We ran r²SCAN on the Li-Sr-Bi compound Li4SrBi2 [R-3m, no. 166] and found that its total spin moment is 0.00 μB/formula unit.
We ran r²SCAN+U+rVV10 on Cs3HgMn2Cl9 [R-3m] and found that its magnetic moment is 0.00 μB per formula unit.
When diniobium carbide (Nb2C) [P-3m1, no. 164] is calculated with r²SCAN+D4, the magnetic moment is 0.00 μB per formula unit.
When KVTeO6 [Ima2, no. 46] is calculated with r²SCAN+U, the magnetic moment is 0.00 μB/formula unit.
We ran rev-vdW-DF2 on the Ru-Ti-Al compound RuTiAl [I4mm, no. 107] (remark: another spin order may be lower) and found that its net moment is 0.70 μB/formula unit.
When the europium silver telluride EuAg2Te2 [P-3m1, no. 164] is calculated with r²SCAN+rVV10, the total spin moment is 7.0 μB per formula unit.
We ran r²SCAN on CaHf2P3 [P-3m1] and found that its total magnetic moment is 0.00 μB/formula unit.
When Er4GaTe3 [Cmmm] is calculated with r²SCAN+rVV10 (remark: 4f moments left out), the magnetic moment is 0.00 μB/formula unit.
When silicon tetrafluoride (SiF4) [I-43m, no. 217] is calculated with rev-vdW-DF2, the magnetic moment per formula unit is 0.00 μB.
When the nickel tungsten nitride NiW23N48 [P1, no. 1] is calculated with r²SCANh, the magnetic moment per formula unit is 4.00 μB.
When the K-Tl-Bi compound KTl15Bi4 [P4/mmm, no. 123] is calculated with r²SCAN+rVV10, the total magnetic moment is 0.00 μB per formula unit.
When the tin sulfide Sn4S5 [I4/m, no. 87] is calculated with r²SCAN+rVV10, the net magnetic moment is 0.00 μB/formula unit.
We ran GGA-PBEsol on dichromium boride (Cr2B) [I4/mcm, no. 140] and found that its total spin moment is 0.00 μB/formula unit.
When ZnBeSiO4 [I212121, no. 24] is calculated with r²SCAN, the total spin moment per formula unit is 0.00 μB.
When half-Heusler NdNiBi is calculated with r²SCAN (remark: 4f moments left out), the magnetic moment is 0.00 μB/formula unit.
When the hafnium zirconium nitride Hf3ZrN4 [Pm-3m, no. 221] is calculated with GGA-PBE, the net magnetisation is 0.00 μB per formula unit.
We ran r²SCAN+rVV10 on CsCl-type YAu and found that its net moment per formula unit is 0.00 μB.
When Cs4Fe2O3Se2 [P-3m1, no. 164] is calculated with r²SCAN+rVV10, the total spin moment is 0.00 μB/formula unit.
We ran r²SCAN on zirconium thallium carbide MAX phase and found that its total magnetic moment is 0.00 μB per formula unit.
We ran r²SCAN on CsAl3Si2F18 [P3m1] and found that its total spin moment is 0.00 μB per formula unit.
We ran r²SCAN+U on bismuth nickelate (BiNiO3) [P21/m, no. 11] and found that its net moment per formula unit is 0.00 μB.
We ran r²SCAN on YSc2Rh [Pnma] and found that its total spin moment per formula unit is 0.57 μB.
We ran r²SCAN on the cadmium zirconium oxide Cd2Zr3O8 [C2/m, no. 12] and found that its net magnetic moment is 0.00 μB/formula unit.
When LaNiIn [P-62m] is calculated with r²SCAN+rVV10, the magnetic moment per formula unit is 0.00 μB.